DFT results

LaSbO4 (space group C2/c), at 300 K by DFT-r2SCAN → median free path (heat carriers) 44 nm, median speed (heat carriers) 3.0 km/s, median lifetime (heat carriers) 12 ps
LaZn₃N₃ (space group P6₃/mmc, hexagonal), 300 K by DFT-r2SCAN → median free path (heat carriers) 8.0 nm, median speed (heat carriers) 2.7 km/s, median lifetime (heat carriers) 3.2 ps
Tb₃NS₃ (space group Pnma, orthorhombic), 300 K by DFT-r2SCAN → median free path (heat carriers) 21 nm, median speed (heat carriers) 1.9 km/s, median lifetime (heat carriers) 11 ps
CaZrO₃ (space group R3̄, rhombohedral), 600 K by DFT-r2SCAN → median free path (heat carriers) 28 nm, median speed (heat carriers) 3.5 km/s, median lifetime (heat carriers) 6.6 ps
Ba₂SiSe₂S₂ (space group P2₁/m, monoclinic), 300 K by r2SCAN+rVV10 → median free path (heat carriers) 4.8 nm, median speed (heat carriers) 1.7 km/s, median lifetime (heat carriers) 2.6 ps
BaSrMgSb₂ (space group Cmc2₁, orthorhombic), 300 K by r2SCAN+rVV10 → median free path (heat carriers) 21 nm, median speed (heat carriers) 1.7 km/s, median lifetime (heat carriers) 12 ps
YCu2O4 (space group C2/c), at 300 K by DFT-r2SCAN → median free path (heat carriers) 75 nm, median speed (heat carriers) 3.4 km/s, median lifetime (heat carriers) 20 ps
Cu₁₃Ge₃WS₁₆ (space group P4̄3n, cubic), 300 K by DFT-r2SCAN → median free path (heat carriers) 93 nm, median speed (heat carriers) 2.4 km/s, median lifetime (heat carriers) 41 ps
MnSn(BO3)2 (space group R-3), at 600 K by r2SCAN+U → median free path (heat carriers) 20 nm, median speed (heat carriers) 3.6 km/s, median lifetime (heat carriers) 4.8 ps
Ga₃AsSe₃ (space group Cm, monoclinic), 600 K by r2SCAN+rVV10 → median free path (heat carriers) 25 nm, median speed (heat carriers) 1.9 km/s, median lifetime (heat carriers) 13 ps
Cs4Co3F10 (space group P-1), at 300 K by r2SCAN+U → median free path (heat carriers) 9.5 nm, median speed (heat carriers) 1.6 km/s, median lifetime (heat carriers) 6.0 ps
NaSi (space group C2/c, monoclinic), 300 K by DFT-r2SCAN → median free path (heat carriers) 6.5 nm, median speed (heat carriers) 2.4 km/s, median lifetime (heat carriers) 2.4 ps
SrPb₂O₂Se (space group P2₁/m, monoclinic), 300 K by DFT-r2SCAN → median free path (heat carriers) 7.2 nm, median speed (heat carriers) 1.5 km/s, median lifetime (heat carriers) 7.0 ps
Zn₄Se₃S (space group P4̄3m, cubic), 600 K by DFT-r2SCAN → median free path (heat carriers) 97 nm, median speed (heat carriers) 2.5 km/s, median lifetime (heat carriers) 39 ps
Sr₃Y₂UP₆ (space group C2/m, monoclinic), 300 K by r2SCAN+rVV10 → median free path (heat carriers) 84 nm, median speed (heat carriers) 2.6 km/s, median lifetime (heat carriers) 31 ps
Y₄Al₂O₉ (space group P2₁/c, monoclinic), 300 K by DFT-r2SCAN → median free path (heat carriers) 51 nm, median speed (heat carriers) 3.6 km/s, median lifetime (heat carriers) 12 ps